Sr<sub>2</sub>Ni<sub>2</sub>Rh (Immm) by r2SCAN → width of the hyperbolic region 0.23 eV, average interband ε₂ between 800 and 2500 nm 25
Mg2Ga3AlO8 (R3m) by PBEsol → total (electronic + ionic) dielectric constant 10.4
Cs<sub>2</sub>HfCl<sub>4</sub>Br<sub>2</sub> (I4/mmm) by PBEsol (remark: doubtful) → m<sub>e</sub>* 1.61 m_e
BaGa(BO3)F2 (P63/m), electrons by r2SCAN + spin-orbit coupling → thermoelectric power at 300 K and a carrier density of 1e+18 cm⁻³ -403 uV/K, thermoelectric power at 300 K and a carrier density of 1e+19 cm⁻³ -212 uV/K, thermoelectric power at 300 K and a carrier density of 1e+20 cm⁻³ -66 uV/K
orthorhombic W<sub>2</sub>C(101)/cubic Ge(111) by r2SCAN+rVV10 with HSE06 band edges (remark: this method failed a lab check: a barrier's change between two metals on one substrate) → n-type SBH 0.52 eV, p-type SBH 0.15 eV
CuZn<sub>2</sub>AlS<sub>4</sub> (I-42m) by r2SCAN → volume 19.0 Å³ per atom
NaCd2ScCl8 (P2/m) by r2SCAN+rVV10 shifted to the HSE06 gap → direct absorption edge (α = 1 μm⁻¹) 4.90 eV, calculated absorption onset relative to the band gap 0.15 eV, direct absorption edge (α = 10 μm⁻¹) 5.14 eV, direct absorption coefficient at 589 nm 0.00 per μm, ideal solar cell efficiency for a 0.5 μm thick absorber with direct absorption only 0.0 %
LiDySn (P6<sub>3</sub>mc), (0001) facet, top layer a half-occupied layer of Dy, then 3 Li by r2SCAN → electron work function 2.18 eV
InW<sub>2</sub>N<sub>5</sub> (P3) by r2SCAN → net spin moment 0.00 μ_B/atom
InTi4O4 (C2/m) by r2SCAN (remark: the magnetic order is undecided) → net spin moment 0.01 μ_B/atom
LiFeSe4O10 (Pnc2) by r2SCAN+U and HSE06 → strongest IR peak position 702 cm^-1, I<sub>IR</sub> of the strongest band 2415 km/mol, IR intensity summed over all modes 13376 km/mol, wavenumber of the highest-lying longitudinal polar phonon 911 cm^-1
Ca<sub>5</sub>Co<sub>2</sub>Sc<sub>2</sub>O<sub>12</sub> (C2) by r2SCAN+U and HSE06 → largest squared electromechanical coupling factor for thickness-shear vibration 0.2 %, maximum e<sub>31</sub>,f 0.16 C m⁻², maximum harvesting FOM (e<sub>31</sub>,f)²/(ε_0ε_r) 0.18 GPa
Fe<sub>3</sub>Co<sub>3</sub>Rh<sub>2</sub> (P4/mmm) by r2SCAN → E<sub>form</sub> -0.15 eV per atom
NaAuO (I4/mmm) by r2SCAN → hole eff. mass (ab plane) 2.2 m_e, c-axis hole effective mass 1.6 m_e
monoclinic hafnium oxide, nitrogen-strontium pair (N<sub>O</sub>–Sr<sub>Hf</sub>) by r2SCAN → lowest calculated energy vs. the NN pair (charge -3, separation 4.6 Å) -0.40 eV, lowest calculated energy vs. the NN pair (charge -3, separation 4.92 Å) -0.50 eV
RhSbAs (P2<sub>1</sub>/c) by r2SCAN with HSE06 band edges → p-type doping limit above the VBM -0.71 eV, n-type pinning energy below the conduction band minimum -0.88 eV